Within r2SCAN, Nb8Mn5Fe3 (space group Pm-3m) (remark: another spin order may be lower) is found to have a total magnetic moment of 3.58 μB per formula unit. In₄As₂Se₃ (space group #5) was studied in r²SCAN+rVV10, where its total magnetic moment equals 0.00 μB per formula unit. Within r2SCAN, Ti₃ZnBi₂Sr₂O₁₂ (space group #146) is found to have a total magnetic moment of 0.00 μB per formula unit. Within r²SCAN+rVV10, InZn₂AgTe₄ (space group #121) is found to have a total magnetic moment of 0.00 μB per formula unit. Within LAK, AuV (space group #129) (remark: other calculations of this phase find no net moment) is found to have a total magnetic moment of 1.00 μB per formula unit. Heusler SnNi₂Mn was studied in LDA, where its total magnetic moment equals 4.01 μB per formula unit. Co₆GeSi (space group #166) was studied in r2SCAN, where its total magnetic moment equals 8.71 μB per formula unit. LiCoPO4 (space group R-3) was studied in PBE (remark: not the ground state), where its total magnetic moment equals 0.00 μB per formula unit. PbTlOF (space group #31) was studied in r²SCAN+rVV10, where its total magnetic moment equals 0.00 μB per formula unit. alpha-SnS was studied in HSE06, where its total magnetic moment equals 0.00 μB per formula unit. Within r2SCAN, Ca2MnO4 (space group I4/mmm) is found to have a total magnetic moment of 0.00 μB per formula unit. WLa₂O₆ (space group #190) was studied in r²SCAN+U, where its total magnetic moment equals 0.00 μB per formula unit. Within r2SCAN, TcZr₈ (space group #148) is found to have a total magnetic moment of 0.00 μB per formula unit. Tl2PtTiS4 (space group I4/mcm) was studied in PBE, where its total magnetic moment equals 0.00 μB per formula unit. Within r2SCAN, WSr₃O₆ (space group #14) is found to have a total magnetic moment of 0.00 μB per formula unit. AgEuSF (space group #129) was studied in BEEF-vdW (remark: another spin order may be lower), where its total magnetic moment equals 6.96 μB per formula unit. orthorhombic perovskite CrLaO₃ was studied in r²SCAN+U, where its total magnetic moment equals 0.00 μB per formula unit. PtMg (space group #198) was studied in r2SCAN, where its total magnetic moment equals 0.00 μB per formula unit. NiMg₂N₂ (space group #69) was studied in HSE06, where its total magnetic moment equals 0.00 μB per formula unit. Au₃HSe₂O₈ (space group #12) was studied in r2SCAN, where its total magnetic moment equals 0.00 μB per formula unit. Within r2SCAN, CuBrCl (space group Cm) is found to have a total magnetic moment of 0.00 μB per formula unit. Within r²SCAN+rVV10, SmAlSF4 (space group P-42m) (remark: 4f moments left out) is found to have a total magnetic moment of 0.00 μB per formula unit. PbAu₂P₂ (space group #63) was studied in r2SCAN, where its total magnetic moment equals 0.00 μB per formula unit. In₃AuLa₂ (space group #25) was studied in r²SCAN+rVV10 (remark: the magnetic order is undecided), where its total magnetic moment equals 0.42 μB per formula unit.